Calculated properties

Task: estimate the r2SCAN result for TiMnAs (Pnma).
Answer: magnitude of the Mn quadrupole coupling constant 17.1 MHz, highest-frequency Mn NQR line 4.73 MHz, Vzz(As) -2.58 ×10²¹ V/m², EFG asymmetry parameter η at the As site 0.41, magnitude of the As quadrupole coupling constant 19.4 MHz and highest-frequency As NQR line 9.97 MHz

Q: What does r2SCAN give for Ca2InSn5 (Pbam)?
A: The magnitude of the In quadrupole coupling constant is 85.1 MHz and the highest-frequency In NQR line is 14.2 MHz.

Task: estimate the r2SCAN+rVV10 result for Cs2PtBr3Cl (Amm2).
Answer: magnitude of the Cl quadrupole coupling constant 37.9 MHz and highest-frequency Cl NQR line 19.0 MHz

Q: What does r2SCAN give for LaMg4Zn8 (I4/mmm)?
A: The magnitude of the Mg quadrupole coupling constant is 0.833 MHz and the highest-frequency Mg NQR line is 0.249 MHz.

Task: estimate the r2SCAN+rVV10 result for Cs2CaCe2S6 (C2/m).
Answer: magnitude of the Ca quadrupole coupling constant 1.38 MHz, highest-frequency Ca NQR line 0.294 MHz, Vzz(Ce) 7.80 ×10²¹ V/m² and EFG asymmetry parameter η at the Ce site 0.04

Task: estimate the r2SCAN result for Ti3Cu2O (P4_132).
Answer: magnitude of the Cu quadrupole coupling constant 4.99 MHz, highest-frequency Cu NQR line 2.56 MHz, Vzz(O) 1.41 ×10²¹ V/m², EFG asymmetry parameter η at the O site 0.01, magnitude of the O quadrupole coupling constant 0.871 MHz and highest-frequency O NQR line 0.261 MHz

Q: What does r2SCAN+rVV10 give for C8H5BrN2S (P-1)?
A: The magnitude of the Br quadrupole coupling constant is 623 MHz and the highest-frequency Br NQR line is 312 MHz.

Q: What does r2SCAN give for Cs2K2RuO4 (C2/m)?
A: The magnitude of the K quadrupole coupling constant is 5.86 MHz, the highest-frequency K NQR line is 3.08 MHz, the Vzz(Ru) is 0.95 ×10²¹ V/m², the EFG asymmetry parameter η at the Ru site is 0.99, the magnitude of the Ru quadrupole coupling constant is 10.6 MHz and the highest-frequency Ru NQR line is 2.80 MHz.

Q: What does r2SCAN give for NbMnPd14 (P4/mmm)?
A: The magnitude of the Mn quadrupole coupling constant is 1.25 MHz and the highest-frequency Mn NQR line is 0.375 MHz.

Q: What does r2SCAN give for NbCrMn4 (F-43m)?
A: The magnitude of the Cr quadrupole coupling constant is 0.620 MHz, the highest-frequency Cr NQR line is 0.310 MHz, the Vzz(Mn) is -2.37 ×10²¹ V/m², the EFG asymmetry parameter η at the Mn site is 0.85, the magnitude of the Mn quadrupole coupling constant is 18.9 MHz and the highest-frequency Mn NQR line is 5.13 MHz.

Q: What does r2SCAN give for La2PdGa7 (P-4m2)?
A: The magnitude of the Pd quadrupole coupling constant is 60.9 MHz and the highest-frequency Pd NQR line is 18.3 MHz.

Task: estimate the r2SCAN result for CaLaPt8B2 (P6/mmm).
Answer: magnitude of the La quadrupole coupling constant 74.9 MHz, highest-frequency La NQR line 16.1 MHz and EFG asymmetry parameter η at the B site 0.00

Task: estimate the r2SCAN+rVV10 result for C14H12B2F8N2O2 (P21/c).
Answer: magnitude of the O quadrupole coupling constant 11.6 MHz, highest-frequency O NQR line 3.40 MHz, Vzz(N) -1.16 ×10²¹ V/m², EFG asymmetry parameter η at the N site 0.46, magnitude of the N quadrupole coupling constant 0.571 MHz and highest-frequency N NQR line 0.493 MHz

Q: What does r2SCAN+U give for CeIn2GaBr6 (P2_1/c)?
A: The magnitude of the Ga quadrupole coupling constant is 3.51 MHz and the highest-frequency Ga NQR line is 1.80 MHz.

Task: estimate the r2SCAN result for SrAu4ZnAl2 (R-3m).
Answer: magnitude of the Zn quadrupole coupling constant 6.18 MHz, highest-frequency Zn NQR line 1.85 MHz, Vzz(Al) 1.36 ×10²¹ V/m², EFG asymmetry parameter η at the Al site 0.00, magnitude of the Al quadrupole coupling constant 4.82 MHz and highest-frequency Al NQR line 1.45 MHz

Task: estimate the r2SCAN result for nickel thiogallate (C2).
Answer: magnitude of the Ga quadrupole coupling constant 2.47 MHz and highest-frequency Ga NQR line 1.38 MHz

Task: estimate the r2SCAN result for Sc2MgGaC (P4/mmm).
Answer: magnitude of the Mg quadrupole coupling constant 18.8 MHz, highest-frequency Mg NQR line 5.65 MHz, Vzz(Ga) -4.29 ×10²¹ V/m², EFG asymmetry parameter η at the Ga site 0.00, magnitude of the Ga quadrupole coupling constant 17.7 MHz and highest-frequency Ga NQR line 8.87 MHz

Task: estimate the r2SCAN result for La2CoPt3As4 (P-4m2).
Answer: magnitude of the Co quadrupole coupling constant 51.7 MHz and highest-frequency Co NQR line 11.1 MHz

Task: estimate the r2SCAN+rVV10 result for strontium selenogallate (Cccm).
Answer: magnitude of the Ga quadrupole coupling constant 8.57 MHz and highest-frequency Ga NQR line 4.43 MHz

Task: estimate the r2SCAN result for Ta2PdGa3 (P6_3/mmc).
Answer: magnitude of the Pd quadrupole coupling constant 77.0 MHz, highest-frequency Pd NQR line 23.1 MHz, Vzz(Ga) -4.84 ×10²¹ V/m², EFG asymmetry parameter η at the Ga site 0.83, magnitude of the Ga quadrupole coupling constant 20.0 MHz and highest-frequency Ga NQR line 11.1 MHz

Q: What does r2SCAN give for Cu2Zn4Al (Cmmm)?
A: The magnitude of the Al quadrupole coupling constant is 4.57 MHz and the highest-frequency Al NQR line is 1.35 MHz.

Task: estimate the r2SCAN+rVV10 result for CuAlI2Br2 (C2).
Answer: magnitude of the Al quadrupole coupling constant 0.897 MHz, highest-frequency Al NQR line 0.246 MHz, Vzz(I) 40.2 ×10²¹ V/m², EFG asymmetry parameter η at the I site 0.78, magnitude of the I quadrupole coupling constant 668 MHz and highest-frequency I NQR line 183 MHz

Q: What does r2SCAN+rVV10 give for C10H17NO5S (P-1)?
A: The magnitude of the S quadrupole coupling constant is 10.7 MHz and the highest-frequency S NQR line is 5.90 MHz.

Q: What does r2SCAN give for ZrZnSb2 (Amm2)?
A: The magnitude of the Zn quadrupole coupling constant is 10.1 MHz and the highest-frequency Zn NQR line is 2.98 MHz.